tetragonal Nb₃Si
functional: DFT-r2SCAN
volume of the unit cell (Z = 8): 544.3 Å³

Hf2S3Se in Cm
functional: r2SCAN+D3(BJ)
volume of the unit cell (12 atoms): 277.7 Å³